monoclinic Mg2VSe4F (C2/m, No. 12)
functional: r2SCAN+rVV10
remark: the magnetic order is undecided
maximum on-site magnetic moment: 1.98 μB
net magnetization: 0.17 T
absolute DOS spin polarization at EF: 74 %
ferromagnetic stabilization energy relative to the lowest competing magnetic order: 0.0 meV per magnetic atom

hexagonal PrCuSn (P6_3/mmc, No. 194), n-type conduction
functional: r2SCAN+SOC
remark: The undoped crystal's own electrons and holes change the coefficient by 10 μV/K or more up to 10²¹ per cm³ at 300 K, up to 10²¹ at 600 K and up to 10²¹ at 900 K, and the second set's often at heavier doping and lower temperature too. Those values hang on the overlap, and on giving electrons and holes the same relaxation time. r2SCAN can close a real gap. In the DFT code and without spin-orbit coupling, HSE06 gives these bands no gap
thermoelectric power at 300 K and a carrier density of 1e+18 cm⁻³: -6 μV K⁻¹
thermoelectric power at 300 K and a carrier density of 1e+19 cm⁻³: -6 μV K⁻¹
thermoelectric power at 300 K and a carrier density of 1e+20 cm⁻³: -6 μV K⁻¹
thermoelectric power at 300 K and a carrier density of 1e+21 cm⁻³: -8 μV K⁻¹